VASP and PySCF (embedded CASSCF) gives the chromium(III) impurity in K2NaAlF6 at a pressure of 3 gigapascals a ²E level of 2.442 eV, a Stokes shift of the ⁴T_2 band of 0.280 eV and a hν_em of 1.707 eV.